First-principles data

* HgZnSe2 (I-42d), Hg interstitial, in the growth regime where the defect forms most readily: r2SCAN+rVV10 with HSE06 band edges (remark: further charges may be stable) defect formation energy at mid-gap 1.43 eV
* TiAuZnGa (Pmmm): hybrid DFT (HSE06) lowest zone-center optical phonon frequency (negative if imaginary) 91.85 1/cm
* Ce3In (Pm-3m): DFT (r2SCAN) free-carrier plasma energy without interband screening 1.93 eV, lowest-energy plasmon 10.33 eV, plasmonic figure of merit −ε′/ε″ at 633 nm 0.37, solar-weighted absorptance of an optically thick sample 37 %, visible transmittance T_vis at a film thickness of 10 nm 22 %, average imaginary part of the interband relative permittivity (800–2500 nm) 53
* KYS2 (10-14) (R-3m)/MgCl2 (0001) (P-3m1) interface: r2SCAN+rVV10 W_sep 0.194 J/m2, shortest nearest-neighbour distance across the interface 3.28 angstrom, interface dipole potential 0.230 eV
* HfNi3P2 (C2/m): DFT (r2SCAN) D(EF) 0.45 per eV per atom
* InGaSe3 (Cmc21): HSE06+D3(BJ) conduction-band effective mass 0.15 m₀
* LaPtSn2 (P21/m): DFT (r2SCAN) (remark: metallic, and in good metals electrons carry most of the heat) B/G 2.53, longitudinal sound velocity 3.77 km s⁻¹, transverse speed of sound 1.92 km s⁻¹, average elastic wave velocity vm 2.15 km s⁻¹, Debye temperature θD 218 K, κL,min 0.49 W/m-K
* wurtzite GaN, C-P pair (C_Ga–P_N): hybrid DFT (HSE06) (remark: C_Ga–P_N(+1) can rearrange into a lower defect; C_Ga–P_N can rearrange into a lower defect) total magnetic moment in charge state +1 0 μB
* PrB3O6 (C2/c): DFT (r2SCAN) single-axis rms displacement u_rms (Pr, 298 K) 0.065 angstrom, single-axis rms displacement u_rms (B, 298 K) 0.071 angstrom, single-axis rms displacement u_rms (O, 298 K) 0.087 angstrom
* IrIn3 (Pnma), evaluated at temperature T = 300 K: DFT (r2SCAN) (remark: metallic, and in good metals electrons carry most of the heat; the lattice part leaves out scattering by electrons, so may be too high) lattice heat conductivity 2.1 W/m-K, monoisotopic lattice thermal conductivity 2.1 W/m-K, κL at 100 nm grain size 1.5 W/m-K, phononic thermal diffusivity 1.1 mm²/s, volumetric heat capacity at constant volume 1.93 MJ/(m³ K), anharmonic phonon line width in % of frequency (heat-capacity-weighted average) 2.3
* MoO2 (010) (P21/c)/ZrO2 (111) (Fm-3m) interface: r2SCAN+rVV10 (remark: this method failed a lab check: work of separation) W_sep 0.994 J/m2
* Rb2SnO2S (Cmcm): DFT (r2SCAN) abs(CQ) for S 20.0 MHz, highest S NQR frequency 10.0 MHz
* HfTi2N (Cmmm): PBEsol + SOC a-axis plasma energy 2.7 eV, plasma energy ħω_p in the b direction 3.6 eV, c-axis plasma frequency 4.1 eV
* amorphous AlZrOxNy (Al:Zr = 79:21, O:N = 75:25): r2SCAN+rVV10 (remark: a learned potential made the glass) harmonic phonon specific heat at 100 K 0.191 J/(g K), harmonic phonon specific heat at 150 K 0.334 J/(g K), harmonic phonon specific heat at 200 K 0.460 J/(g K), harmonic phonon specific heat at 250 K 0.562 J/(g K), harmonic phonon specific heat at room temperature 0.642 J/(g K), harmonic phonon specific heat at 400 K 0.750 J/(g K)
* Hg2GeSiAs4 (I-4), evaluated at temperature T = 600 K: r2SCAN+rVV10 lattice heat conductivity 0.49 W/m-K, monoisotopic lattice thermal conductivity 0.49 W/m-K, κL at 100 nm grain size 0.43 W/m-K, phononic thermal diffusivity 0.29 mm²/s, volumetric heat capacity at constant volume 1.67 MJ/(m³ K), anharmonic phonon line width in % of frequency (heat-capacity-weighted average) 7.0
* TiNb (P4/nmm): DFT (r2SCAN) ε2^inter(3 eV) 16, ε2^inter(5 eV) 12
* Sr2Zn3Ge (Pmm2): DFT (r2SCAN) B0 45 GPa
* K3NaU3S8 (R-3m): hybrid DFT (HSE06) computed minimum direct energy gap 2.47 eV
* SrTiPt2Al (I-4m2): DFT (r2SCAN) D(EF) 1.00 per eV per atom
* Ga0.5In0.5Sb/In0.25Al0.25Ga0.5As0.5Sb0.5 heterojunction, (001) orientation, at the in-plane lattice constant of GaSb: HSE06 + SOC conduction band lineup (In0.25Al0.25Ga0.5As0.5Sb0.5 measured from Ga0.5In0.5Sb) -0.0912 eV, valence band lineup (Ga0.5In0.5Sb measured from In0.25Al0.25Ga0.5As0.5Sb0.5) 0.447 eV, computed bandgap of Ga0.5In0.5Sb 0.328 eV, computed bandgap of In0.25Al0.25Ga0.5As0.5Sb0.5 0.684 eV
* Zr6AuAg (I4/mmm): r2SCAN+SOC electronic density of states near the Fermi level (within about 0.4 eV) 0.805 states/eV per atom
* Cs3BeCl5 (I4/mcm): r2SCAN+rVV10 energy above the convex hull 3 meV/atom, E_coh 3.64 eV atom⁻¹, ρ 3.42 g/cm^3
* Zr4Fe4Si7 (I4/mmm), (210) surface, ZrSi2 termination above Si: DFT (r2SCAN) γ_surf 2.39 J/m2
* Ba2LaNbO6 (R-3): DFT (r2SCAN) pressure derivative of the band gap 15.9 meV/GPa, computed band-gap deformation potential dE_g/d ln V -2.04 eV, computed aV (lowest direct gap) -3.04 eV, hydrostatic bulk modulus 129 GPa
* Li2HfO3 (C2/c), N at the O position, 4c site at fractional coordinates (0.25, 0.25, 0), growth optimized for forming this defect: r2SCAN with HSE06 band edges (remark: further charges may be stable) ΔEf(q = +3) with the Fermi energy at the VBM -1.94 eV, ΔEf(q = 0) with the Fermi energy at the VBM 2.23 eV, ΔEf(q = -1) with the Fermi energy at the VBM 4.34 eV
* Li5Fe4Si6O20 (P1): r2SCAN+U (remark: the magnetic order is undecided) net magnetic moment μ 0.26 μB per atom
* Ca2GeO4 (Pnma), Sb on Ge's site: hybrid DFT (HSE06) (+/0) defect level above the top of the valence band 3.59 eV, donor ionization energy (+/0) 1.90 eV, acceptor ionization energy (0/−) 4.02 eV, (0/−) defect level below the bottom of the conduction band 1.48 eV
* MgZn7Se8 (F-43m), vacant Se site, Wyckoff position 16e at (0.63, 0.63, 0.63): hybrid DFT (HSE06) (remark: further charges may be stable) (2+/0) defect level above the top of the valence band 1.65 eV, (2+/0) defect level below the bottom of the conduction band 0.84 eV
* Ag3Ge5P6 (I-43m): DFT (r2SCAN) (remark: signs depend on the cell's orientation) linear EO (Pockels) coefficient r41 0.51 pm/V
* Cs2NaCoO4 (P21/m): r2SCAN+U electron DOS mass mde 13 m₀, effective conduction band density of states (300 K) 1.1e+21 per cm³, spacing of the two lowest CBs 0.00 eV, hole effective mass 6.1 m₀, valence band DOS mass 8.1 m₀, NV (300 K) 5.8e+20 per cm³
* BaCa2CdBr8 (P2/m): r2SCAN+rVV10 shifted to the HSE06 gap direct optical absorption onset E_onset at 1 μm⁻¹ 4.50 eV, computed blueshift of the absorption onset from the bandgap 0.13 eV, direct optical absorption onset E_onset at 10 μm⁻¹ 5.02 eV, direct optical absorption coefficient α at λ = 589 nm 0.00 per μm, η_max of an ideal 0.5 μm thick solar cell (direct transitions only) 0.0 %
* HoPS (Pnma): DFT (r2SCAN) B/G 1.52, longitudinal sound velocity 5.11 km s⁻¹, transverse speed of sound 3.03 km s⁻¹, average elastic wave velocity vm 3.35 km s⁻¹, Debye temperature θD 371 K, κL,min 0.86 W/m-K